DFT results

Calculations on Zr$_{3}$N$_{2}$ (Immm, No. 71) with DFT-r2SCAN yield a modulus of elasticity in shear of 113 GPa, a modulus of elasticity of 283 GPa, a lateral contraction ratio ν of 0.25, a density ρ of 6.84 g/cc, a bulk modulus (K) of 192 GPa and a universal anisotropy index (5G_V/G$_{R}$ + K$_{V}$/K$_{R}$ − 6) of 0.11.

With DFT-r2SCAN, we obtain for LaRu2Ge2 (I4/mmm) a vibrational free energy at 50 K of 31 meV per atom, a vibrational free energy at 100 K of 28 meV per atom, a vibrational free energy at 200 K of 9 meV per atom, a vibrational free energy at 298 K of -21 meV per atom, a vibrational free energy at 600 K of -154 meV per atom and a vibrational free energy at 1000 K of -390 meV per atom.

With HSE06 with spin–orbit coupling, we obtain for Sr$_{4}$BiNTe (I4mm, No. 107) an intrinsic thermopower at 600 K with a scattering rate proportional to the density of states of -319 μV K⁻¹ and an intrinsic thermopower at 900 K with a scattering rate proportional to the density of states of -264 μV K⁻¹.

Calculations on the Ba$_{2}$Ca$_{3}$Mg$_{2}$(110) surface (Cmmm, No. 65) (Ca-terminated, with Ba beneath) with DFT-r2SCAN yield a tensile surface stress τ averaged over in-plane directions of 0.3 N/m.

With G0W0+BSE, we obtain for bcc SF$_{6}$ (Im-3m, No. 229) (at a pressure of 8 GPa) a lowest direct exciton binding energy of 4.005 eV, an energy of the first bright exciton of 11.22 eV and a refractive index at 589 nm including excitonic effects of 1.380.

Calculations on the In$_{\mathrm{Ti}}$ (q = 0) defect (14-fold site) in Ti$_{5}$InGa$_{2}$ (I4/mcm, No. 140) (supercell size: 32 atoms) with DFT-HSE06 yield a density of states within about 0.4 eV of the Fermi energy of 0.760 states/eV per atom.

Calculations on BaSrInRh$_{3}$O$_{8}$ (R3m, No. 160) with DFT-r2SCAN yield an E$_{form}$ of -1.64 eV per atom.

With DFT-r2SCAN, we obtain for MnFe$_{2}$Co$_{3}$ (P4/mmm, No. 123) a volume of 11.5 Å^3/atom.

With r²SCAN+rVV10, we obtain for Ba3Sb2O (Pbam) an E$_{form}$ of -1.79 eV per atom.

Calculations on La4SiTe2Se (P2/m) with r²SCAN+rVV10 yield an optical absorption per unit volume of a small spherical particle in water between 400 and 700 nm of 14 μm²/μm³ and an optical absorption per unit volume of a small spherical particle in water between 700 and 1350 nm of 14 μm²/μm³.

Calculations on Ta$_{6}$NiSn$_{2}$ (P-62m, No. 189) with DFT-r2SCAN yield a reflectivity for light of wavelength 450 nm of 50 %, a reflectivity for light of wavelength 550 nm of 53 %, a reflectivity for light of wavelength 633 nm of 54 % and a reflectivity for light of wavelength 650 nm of 55 %.

With r²SCAN+rVV10, we obtain for the hexagonal antiperovskite Ba$_{3}$SbN(11-20) surface (P6$_{3}$/mmc, No. 194) (Ba-terminated, with BaSbN beneath) a surface energy γ of 0.69 J m-2.

With r²SCAN+rVV10, we obtain for SrCaZn$_{2}$Bi$_{4}$ (I4mm, No. 107) a wavelength of the dip in reflectivity of 710 nm and a reflectance at the dip minimum of 34 %.

With r²SCAN with HSE06 band edges, we obtain for O on F's site in SrMgSbF (P4/nmm) a transition level ε(0/1−) measured from the VBM of 0.03 eV and a transition level ε(0/1−) measured down from the CBM of 1.65 eV.

With DFT-r2SCAN, we obtain for Ho$_{2}$S$_{3}$ (Pnma, No. 62) (temperature: 300 K) a phonon frequency below which 50% of the heat is carried of 51 cm^-1 and a phonon frequency below which 90% of the heat is carried of 116 cm^-1.

Calculations on the C$_{\mathrm{Si}}$ defect in amorphous La$_{2}$Si$_{2}$O$_{7}$ (site-averaged, E$_{F}$ at VBM, referenced to graphite and elemental Si) with DFT-r2SCAN (remark: the same calculation in HSE06 failed its lab check; a learned potential made the glass) yield a formation energy in charge state +1 of 4.66 eV, a formation energy in charge state 0 of 4.99 eV, a formation energy in charge state -1 of 9.04 eV and a formation energy in charge state -2 of 11.43 eV.